First-principles data

crystal  space group  method  B0 [GPa]
orthorhombic NaRu₂GeN  Cmcm, #63  r2SCAN meta-GGA  139
HfSnSe3  Pnma  r2SCAN+rVV10  29